copper germanide Cu$_2$Ge in P4/nmm by DFT-r2SCAN => permittivity at 633 nm (ε1) -12, permittivity at 633 nm (ε2) 6.7
Zn5Bi in P6/mmm by DFT-r2SCAN => permittivity at 633 nm (ε1) -34, permittivity at 633 nm (ε2) 35
calcium yttrium nitride CaY$_5$N$_6$ in C2/m by DFT-r2SCAN => permittivity at 633 nm (ε1) 5.2, permittivity at 633 nm (ε2) 3.9
PdAgGa3 in C2/m by DFT-r2SCAN => permittivity at 633 nm (ε1) -15, permittivity at 633 nm (ε2) 26
palladium platinum silicide PdPt$_7$Si$_2$ in I4/mmm by DFT-r2SCAN => permittivity at 633 nm (ε1) -8.0, permittivity at 633 nm (ε2) 18
Mn-Fe compound Mn$_3$Fe$_4$ in I4/mmm by DFT-r2SCAN => permittivity at 633 nm (ε1) -1.4, permittivity at 633 nm (ε2) 29
Mg-Pd compound MgPd$_4$ in I4/m by DFT-r2SCAN => permittivity at 633 nm (ε1) -9.2, permittivity at 633 nm (ε2) 21
Ba-Ga-Sn compound BaGaSn in P6$_3$/mmc by DFT-r2SCAN => permittivity at 633 nm (ε1) 8.6, permittivity at 633 nm (ε2) 20
lanthanum platinum gallium boride La$_2$Pt$_6$GaB in I4mm by DFT-r2SCAN => permittivity at 633 nm (ε1) -5.2, permittivity at 633 nm (ε2) 23
Sr-Mg-Cu-Zn compound SrMgCu$_2$Zn$_2$ in P$\bar{3}$m1 by DFT-r2SCAN => permittivity at 633 nm (ε1) -11, permittivity at 633 nm (ε2) 14
La6NiAl2 in P-62m by DFT-r2SCAN => permittivity at 633 nm (ε1) -14, permittivity at 633 nm (ε2) 22
TiNi6Al5 in Immm by DFT-r2SCAN => permittivity at 633 nm (ε1) -0.50, permittivity at 633 nm (ε2) 15